Calculations on tetragonal Zr₂Ni₂In in P4/mbm with r2SCAN meta-GGA yield an In 5p orbital occupancy per atom of 2.5 and an occupied In 5p band centre relative to E_F of -2.80 eV.
Calculations on tetragonal Ir₂Zn₂Ga in P4/mbm with r2SCAN meta-GGA yield a Ga 4p orbital occupancy per atom of 2.4 and an occupied Ga 4p band centre relative to E_F of -4.62 eV.